Simulation summary

Within hybrid DFT (HSE06), Va(La) in KNaLaNbO5 [P4/nmm] is found to have a (0/+2) charge transition level above the VBM of 1.03 eV and a (0/+2) charge transition level below the CBM of 4.04 eV. N on Si's site in Si2ON2 [Cmc21] was studied in r2SCAN with HSE06 band edges, where its (−3/−2) charge transition level above the VBM equals 4.59 eV and its (−3/−2) charge transition level below the CBM equals 2.02 eV. The (N(C) + Ge(C)) complex in C [Fd-3m] was studied in DFT (r2SCAN), where its (0/+1) charge transition level above the VBM equals 2.94 eV and its (−1/0) charge transition level above the VBM equals 3.83 eV. Zn on Tm's site in CsTmZnSe3 [Cmcm] was studied in r2SCAN+rVV10 with HSE06 band edges (remark: 4f levels left out), where its (−1/0) charge transition level above the VBM equals 0.84 eV and its (−1/0) charge transition level below the CBM equals 2.22 eV. Within DFT (r2SCAN), the (O(i) + F(O)) complex in ferroelectric orthorhombic HfO2 (remark: the host may rearrange around F_O–O_i(+1); F_O–O_i(-1) has rearranged away from the named sites) is found to have a (−1/+1) charge transition level above the VBM of 1.06 eV. Va(Al) in ordered CuAlTe1.5Se0.5 [C2] was studied in r2SCAN+rVV10 with HSE06 band edges (remark: further charges may be stable), where its (−3/−2) charge transition level above the VBM equals 0.91 eV and its (−3/−2) charge transition level below the CBM equals 1.14 eV. Within hybrid DFT (HSE06), Li(Ca) in CaAl2SiO6 [Cc] (remark: further charges may be stable) is found to have a (0/+1) charge transition level above the VBM of 0.75 eV, a (0/+1) charge transition level below the CBM of 5.89 eV, a (−1/0) charge transition level above the VBM of 1.20 eV and a (−1/0) charge transition level below the CBM of 5.44 eV. Al(Mg) in Mg2SiO4 [Cmc2_1] (at (0, 0.36, 0.17), Wyckoff 4a) was studied in r2SCAN with HSE06 band edges (remark: further charges may be stable), where its (−1/+1) charge transition level above the VBM equals 5.88 eV and its (−1/+1) charge transition level below the CBM equals 0.87 eV. Va(F) in BaZn(CO3)F2 [P6_3/m] was studied in r2SCAN with HSE06 band edges (remark: further charges may be stable), where its (−1/+1) charge transition level above the VBM equals 5.10 eV and its (−1/+1) charge transition level below the CBM equals 2.05 eV. Within r2SCAN with HSE06 band edges, F(Se) in SrCuSeF [P4/nmm] is found to have a (−1/+1) charge transition level above the VBM of 1.05 eV and a (−1/+1) charge transition level below the CBM of 1.43 eV. Li(Sr) in Sr6CaZr(BO3)6 [R-3] was studied in r2SCAN with HSE06 band edges (remark: further charges may be stable), where its (−1/0) charge transition level above the VBM equals 1.64 eV and its (−1/0) charge transition level below the CBM equals 4.44 eV. Se(Zn) in ordered Cd0.25Zn0.75Se [P-4m2] (1d position, fractional coordinates 0, 0, 0.5) was studied in hybrid DFT (HSE06) (remark: further charges may be stable), where its (+1/+2) charge transition level above the VBM equals 0.15 eV, its (+1/+2) charge transition level below the CBM equals 1.96 eV, its (0/+1) charge transition level above the VBM equals 0.58 eV, its (0/+1) charge transition level below the CBM equals 1.53 eV, its (−2/0) charge transition level above the VBM equals 1.82 eV and its (−2/0) charge transition level below the CBM equals 0.29 eV.